DFT results

formula  symmetry  functional  result
orthorhombic hafnium titanium aluminum silicide (HfTiAl5Si)  Pmm2  DFT (r2SCAN)  magnetic moment 0.00 μB per formula unit
tetragonal RbV2S2O  P4/mmm  DFT (r2SCAN)  total spin moment per formula unit 0.00 μB